{"formula": "PbHfSnO6", "sg": "#102", "xc": "HSE06+D3", "net moment [μB/formula unit]": 0.00}
{"formula": "hexagonal perovskite rubidium cobalt trichloride", "sg": "#194", "xc": "DFT-HSE06", "remark": "other calculations of this phase find no net moment", "magnetic moment per formula unit [μB]": 3.0}